{"compound": "Al8SiO14", "space_group": "Pmc21", "method": "r²SCAN", "magnetic moment per formula unit [μB]": 0.00}
{"compound": "TiMgLi2O4", "space_group": "P2/c", "method": "r²SCAN", "magnetic moment per formula unit [μB]": 0.00}
{"compound": "double perovskite RuLuSr2O6", "method": "r²SCAN", "magnetic moment per formula unit [μB]": 0.00}
{"compound": "AlNi2", "space_group": "Pnma", "method": "r²SCAN", "magnetic moment per formula unit [μB]": 0.00}